* BaPtHg (Pnma): r2SCAN magnetic moment 0.00 μB per formula unit
* Bi₂CoFeO₆ (P4mm): r2SCAN magnetic moment 0.00 μB per formula unit
* Cu2CdTiSe4 (I-42m): r2SCAN+rVV10 magnetic moment 0.00 μB per formula unit
* Cd(HCO₂)₂ (Imm2): r2SCAN magnetic moment 0.00 μB per formula unit
* NaLiSnTe₂ (P4/nmm): HSEsol magnetic moment 0.00 μB per formula unit
* Rb₂CaEuSb₂ (P-4m2): r2SCAN+rVV10 magnetic moment 0.00 μB per formula unit
* HfSn₃O₈ (Pmma): r2SCAN magnetic moment 0.00 μB per formula unit
* MgGeSeCl₂ (P3m1): r2SCAN magnetic moment 0.00 μB per formula unit
* ZrIn15As16 (I-42m): r2SCAN+rVV10 (remark: the magnetic order is undecided) magnetic moment 0.88 μB per formula unit
* PaHO (F-43m): r2SCAN magnetic moment 0.00 μB per formula unit
* AgHf₁₄ZrO₃₂ (P1): r2SCAN (remark: the magnetic order is undecided) magnetic moment 1.00 μB per formula unit
* Mn₆SiGe₃ (R3m): SCAN+rVV10 (remark: another spin order may be lower) magnetic moment 15.84 μB per formula unit
* PbTiO₃ (Amm2): HSE06 magnetic moment 0.00 μB per formula unit
* Ca23ZnTi4O32 (Cmmm): PBE0 magnetic moment 0.00 μB per formula unit
* CoFePt2 (P4/mmm): PBEsol (remark: not the ground state) magnetic moment 0.00 μB per formula unit
* Tm₂NiSiO₆ (P2₁/c): PBE (remark: 4f moments left out) magnetic moment 2.0 μB per formula unit
* Fe3Si (Fm-3m): TM magnetic moment 4.82 μB per formula unit
* Mg₄Zn₂CoNiF₁₆ (P-1): PBEsol (remark: another spin order may be lower) magnetic moment 5.00 μB per formula unit
* CuNb29N50 (Amm2): r2SCAN magnetic moment 0.00 μB per formula unit
* Zn3Ni13O16 (Im-3m): r2SCAN+U magnetic moment 0.00 μB per formula unit
* YNi4Ga4Al4 (I4/mmm): PBE magnetic moment 0.00 μB per formula unit
* ZnAu₂SiS₄ (I-4): r2SCAN magnetic moment 0.00 μB per formula unit
* IrCo₁₁ (P-62m): PBEsol (remark: another spin order may be lower) magnetic moment 18.26 μB per formula unit
* GdLuO3 (Pnma): r2SCAN magnetic moment 0.00 μB per formula unit